CoNi3Si8 in Cmmm
functional: GFN1-xTB (tight binding)
unit-cell volume: 348.8 Å³
number of atoms in the cell: 24

Rb2La2S3 in R-3m
functional: r2SCAN+rVV10
cell volume V (hexagonal axes, Z = 3): 722.0 Å³

Ta4Pt in Fmmm
functional: BEEF-vdW
unit cell volume: 355.7 Å³
number of formula units Z: 4

InAl3O6 in Cm
functional: r2SCAN meta-GGA
unit-cell volume: 210.9 Å³
number of formula units Z: 2
volume per atom: 10.55 Å³

half-Heusler ErPtBi
functional: DFT (PBEsol)
volume of the conventional unit cell (12 atoms): 294.7 Å³

LaInS2 in R-3m
functional: vdW-DF3-opt2
cell volume V (hexagonal axes, Z = 3): 402.4 Å³

BaSrMgMoO6 in F-43m
functional: CHGNet 0.3.0 (machine-learned potential)
cell volume (40 atoms): 534.5 Å³

Pd2Co3In3 in P-62m
functional: PET-OMat-S (machine-learned potential)
conventional cell volume (Z = 1): 136.0 Å³